Calculated properties

According to r2SCAN+rVV10, orthorhombic CdSr2AsP (Cmc21) has an electron density of states mass of 0.17 m_e, an effective density of conduction states at 300 K of 1.7e+18 per cm³, a distance to the next conduction band of 0.64 eV, a hole mass of 0.46 m_e, a hole density of states mass of 0.55 m_e and an effective density of valence states at 300 K of 1e+19 per cm³.